Computed values

r2SCAN+rVV10 predicts that Os-189 Mossbauer data on Cs3OsN3 [P63/m] has an isomer shift against a source of ¹⁸⁹Ir (Os) of -4.00 mm/s.

PBEsol+DMFT predicts that cobalt disilicide (CoSi2) [I4/mcm] has a largest lasting moment of a d shell in the paramagnet of 0.036 μB, a largest instantaneous moment of a d shell of 1.321 μB and a mass enhancement of the quasiparticles of 1.150.

HSE12s+SOC predicts that Hf2TaVC4 [Cmmm] (remark: doubtful: the cells may be in different spin or electronic states, so their differences needn't come from the stated change) has a density of states within about 0.2 eV of the Fermi level of 0.255 states/eV per atom.

r2SCAN+rVV10 predicts that YBi2Cu2O4S2 [I4/mmm] has a nearest neighbours (Bi–O) of 2.22 Å, a nearest neighbours (Cu–S) of 2.34 Å and a nearest neighbours (Y–O) of 2.36 Å.

r²SCAN predicts that layered perovskite praseodymium titanate has an elastic constant (C46) of 1.3 GPa.

r²SCAN predicts that Cu5Ge2S7 [Cc] has a states at the Fermi level of 0.42 per eV per atom.

sX-LDA gives Pb2Sb2O4BrCl [Amm2] (+1.6% uniaxial strain along [001]) a calculated band gap of 2.6 eV.

PET-OMat-S (machine-learned potential) gives uranium borocarbide (UBC) [Cmcm] (+0.8% biaxial strain in the (001) plane) an energy relative to the unstrained cell of 1.909 meV/atom and a mean in-plane stress, positive in tension of 3.191 GPa.

r²SCAN predicts that SmNi3Al4O12 [Im-3] has a formation energy of -2.5 eV/atom.

PET-MAD-S 1.6 (machine-learned potential) gives PbZr5C3Ge3 [P3m1] a formation energy of -0.1 eV/atom.

r2SCAN+rVV10 with HSE06 band edges predicts that Pm-3m HoTl(111) on R-3c InF3(0001) (remark: this method failed a lab check: a barrier's change between two metals on one substrate; 4f levels left out) has an electron barrier of 0.0180 eV and a hole barrier of 6.42 eV.

GGA-PBEsol predicts that VTaMoIr [F-43m] has a lowest optical phonon at the zone centre (negative if imaginary) of 137.3 cm⁻¹.